Zn2Al3GaTe8 in C2 was studied in PET-OMAD-S (machine-learned potential) (remark: without LO-TO splitting), where its maximum zone-center phonon frequency (no LO-TO splitting) equals 329 cm⁻¹. Within r2SCAN, Sc4HfP5 in Immm, no. 71 is found to have an average Sc Bader charge of 1.69 e, an average Hf Bader charge of 1.91 e and an average P Bader charge of -1.74 e. BaAu4Ga in C2/m, no. 12 was studied in r2SCAN, where its ε2 at 0.5 eV excluding the intraband (Drude) term equals 82, its ε2 at 0.75 eV excluding the intraband (Drude) term equals 59, its ε2 at 1 eV excluding the intraband (Drude) term equals 40, its ε2 at 1.25 eV excluding the intraband (Drude) term equals 31, its ε2 at 1.5 eV excluding the intraband (Drude) term equals 27 and its ε2 at 2 eV excluding the intraband (Drude) term equals 15. Within r2SCAN, Cu5P in Cmmm, no. 65 is found to have a ρλ product along the least favorable axis of 10.9 ×10⁻¹⁶ Ω m².